{"compound": "tetragonal intermetallic TiFeCo4Sn2", "space_group": "P4/mmm", "method": "r2SCAN", "cell volume V [Å³]": 108.6, "number of formula units Z": 1, "volume per atom [Å³]": 13.58}
{"compound": "trigonal InGa3N3As", "space_group": "P3m1", "method": "r2SCAN", "unit cell volume [Å³]": 119.5, "number of atoms in the cell": 8}
{"compound": "triclinic CaGe2O5", "method": "HSE06", "unit cell volume [Å³]": 182.7, "number of formula units Z": 2}
{"compound": "orthorhombic SrLaSc3RuSn2", "space_group": "Pnma", "method": "r2SCAN", "cell volume (Z = 4) [Å³]": 867.5}
{"compound": "orthorhombic intermetallic Ca2PtZn5", "space_group": "Cmcm", "method": "r2SCAN", "conventional cell volume (32 atoms) [Å³]": 612.2}
{"compound": "Ruddlesden-Popper Ba2SnO4", "space_group": "I4/mmm", "method": "r2SCAN+rVV10", "volume of the unit cell [Å³]": 227.5, "number of atoms in the cell": 14, "volume per atom [Å³]": 16.25}
{"compound": "IrB", "space_group": "Cmcm", "method": "r2SCAN", "cell volume (8 atoms) [Å³]": 91.87}
{"compound": "orthorhombic Mg3HgS3Te", "space_group": "Pmm2", "method": "PBEsol", "unit cell volume [Å³]": 203.0, "number of formula units Z": 1}
{"compound": "orthorhombic Ba3Pd2S (barium palladium sulfide)", "space_group": "Cmmm", "method": "PBEsol", "volume of the conventional unit cell (Z = 2) [Å³]": 367.9}
{"compound": "trigonal GeSi2", "space_group": "P-3m1", "method": "GFN1-xTB (tight binding)", "unit cell volume [Å³]": 272.4, "number of formula units Z": 4}
{"compound": "rhombohedral Li2MgSiGe2", "space_group": "R3m", "method": "PBE", "conventional cell volume (hexagonal axes) [Å³]": 342.4, "number of formula units Z": 3}
{"compound": "Ni2ZnGe", "space_group": "Fm-3m", "method": "r2SCAN", "cell volume (16 atoms) [Å³]": 188.8}
{"compound": "orthorhombic C9H8S3", "space_group": "P2_12_12_1", "method": "r2SCAN+rVV10", "cell volume [Å³]": 896.8, "number of atoms in the cell": 80}
{"compound": "HfBeGa2", "space_group": "P4/mmm", "method": "r2SCAN", "unit cell volume (Z = 1) [Å³]": 59.52}
{"compound": "Ca3ZnO4", "space_group": "P63mc", "method": "r2SCAN", "unit cell volume (Z = 2) [Å³]": 242.2}
{"compound": "TaWNi", "space_group": "Ima2", "method": "r2SCAN", "unit cell volume [Å³]": 176.4, "number of atoms in the cell": 12}
{"compound": "CaCo2SiC", "space_group": "Cmcm", "method": "r2SCAN", "unit cell volume [Å³]": 258.4, "number of formula units Z": 4, "volume per atom [Å³]": 12.92}
{"compound": "trigonal TaTiN2 (tantalum titanium nitride)", "space_group": "P31m", "method": "HSE06", "unit cell volume (Z = 3) [Å³]": 129.6}
{"compound": "SrVTeO6", "space_group": "P312", "method": "r2SCAN", "cell volume V [Å³]": 123.6, "number of atoms in the cell": 9, "volume per atom [Å³]": 13.73}
{"compound": "rhombohedral LiLa2FeO6 (lithium lanthanum iron oxide)", "space_group": "R-3", "method": "r2SCAN+U", "cell volume V (hexagonal axes, Z = 3) [Å³]": 338.4}
{"compound": "tetragonal yttrium monohydride", "space_group": "P4_2/mmc", "method": "r2SCAN+rVV10", "conventional cell volume (Z = 2) [Å³]": 68.68}
{"compound": "ferruccite (sodium borofluoride)", "method": "LDA", "unit-cell volume (24 atoms) [Å³]": 253.5}
{"compound": "trigonal Ti4V2CN", "space_group": "P-3m1", "method": "PBEsol", "conventional cell volume (Z = 1) [Å³]": 101.4}
{"compound": "tetragonal intermetallic CaRh4Zn8", "space_group": "I4/mmm", "method": "r2SCAN", "cell volume V (Z = 2) [Å³]": 401.7}